[r2SCAN+U] CuNb2O6 (copper(II) niobate) (P-1): mean Bader charge (Cu) = 1.31 e, mean Bader charge (Nb) = 2.82 e, mean Bader charge (O) = -1.16 e
[r2SCAN] Mo2CoB2 (Immm): mean Bader charge (Mo) = 0.84 e, mean Bader charge (Co) = -0.25 e, mean Bader charge (B) = -0.72 e
[r2SCAN] Co4PtAl5 (P4/mmm): mean Bader charge (Co) = -2.01 e, mean Bader charge (Pt) = -2.02 e, mean Bader charge (Al) = 2.01 e
[r2SCAN+rVV10] La3Y2Sb3 (P63/mcm): mean Bader charge (La) = 1.11 e, mean Bader charge (Y) = 1.30 e, mean Bader charge (Sb) = -1.89 e
[r2SCAN] Ti6IrZn5 (Cmmm): mean Bader charge (Ti) = 1.21 e, mean Bader charge (Ir) = -2.41 e, mean Bader charge (Zn) = -0.97 e
[r2SCAN] Au2Zn (Immm): mean Bader charge (Au) = -0.34 e, mean Bader charge (Zn) = 0.68 e
[r2SCAN+rVV10] NaPbLaCl6 (P-31c): mean Bader charge (Na) = 0.88 e, mean Bader charge (Pb) = 1.38 e, mean Bader charge (La) = 2.13 e, mean Bader charge (Cl) = -0.73 e
[r2SCAN+U] perovskite sodium nickel trifluoride: mean Bader charge (Na) = 0.91 e, mean Bader charge (Ni) = 1.49 e, mean Bader charge (F) = -0.80 e
[r2SCAN+rVV10] Rb4KAt5 (Immm): mean Bader charge (Rb) = 0.81 e, mean Bader charge (K) = 0.82 e, mean Bader charge (At) = -0.81 e
[r2SCAN] MgHf4Zn (P4/mmm): mean Bader charge (Mg) = 1.23 e, mean Bader charge (Zn) = -1.17 e
[r2SCAN+U] CrTi2F9 (C2): mean Bader charge (Cr) = 2.12 e, mean Bader charge (Ti) = 2.26 e, mean Bader charge (F) = -0.74 e
[r2SCAN] HfTiAs2 (P-3m1): mean Bader charge (Hf) = 1.66 e, mean Bader charge (Ti) = 1.42 e, mean Bader charge (As) = -1.54 e
[r2SCAN] CaMg6Al (Amm2): mean Bader charge (Ca) = 1.19 e, mean Bader charge (Mg) = 0.20 e, mean Bader charge (Al) = -2.37 e
[r2SCAN] LiH3As2O7 (C2/m): mean Bader charge (Li) = 0.92 e, mean Bader charge (H) = 0.65 e, mean Bader charge (As) = 2.88 e, mean Bader charge (O) = -1.23 e
[r2SCAN] Mg2HfAl5 (I4/mmm): mean Bader charge (Mg) = 1.48 e, mean Bader charge (Hf) = 0.74 e, mean Bader charge (Al) = -0.74 e
[r2SCAN] Zr2RuAu (P4/mmm): mean Bader charge (Zr) = 1.53 e, mean Bader charge (Ru) = -1.65 e, mean Bader charge (Au) = -1.42 e
[r2SCAN] Y2AgZn3Al4 (P-4m2): mean Bader charge (Y) = 1.63 e, mean Bader charge (Ag) = -1.58 e, mean Bader charge (Zn) = -1.65 e, mean Bader charge (Al) = 0.82 e
[r2SCAN] LaRhF6 (R-3): mean Bader charge (La) = 2.41 e, mean Bader charge (Rh) = 1.71 e, mean Bader charge (F) = -0.69 e
[r2SCAN] Au3Sb (Pmmn): mean Bader charge (Au) = -0.22 e, mean Bader charge (Sb) = 0.66 e
[r2SCAN+rVV10] Y6SnSe5 (C2/m): mean Bader charge (Y) = 1.70 e, mean Bader charge (Sn) = -2.05 e, mean Bader charge (Se) = -1.63 e
[r2SCAN] CsLiCeO3 (Cmcm): mean Bader charge (Cs) = 0.83 e, mean Bader charge (Li) = 0.88 e, mean Bader charge (Ce) = 2.28 e, mean Bader charge (O) = -1.33 e
[r2SCAN] La2YIr9 (R-3m): mean Bader charge (La) = 1.52 e, mean Bader charge (Y) = 1.88 e, mean Bader charge (Ir) = -0.55 e
[r2SCAN+U] MgNiCo3O8 (R-3m): mean Bader charge (Mg) = 1.76 e, mean Bader charge (Ni) = 1.38 e, mean Bader charge (Co) = 1.65 e, mean Bader charge (O) = -1.01 e
[r2SCAN+U] cryolite-type sodium hexafluorovanadate(III): mean Bader charge (Na) = 0.91 e, mean Bader charge (V) = 2.11 e, mean Bader charge (F) = -0.81 e